Task: estimate the BLYP result for monoclinic Eu₂O₂(SO₄) in C2/c, #15.
Answer: volume of the conventional unit cell (36 atoms) 479.5 Å³

Q: What does DFT-r2SCAN give for orthorhombic Li₂PbSiO₄ in Pmn2₁, #31?
A: The conventional cell volume (16 atoms) is 188.3 Å³.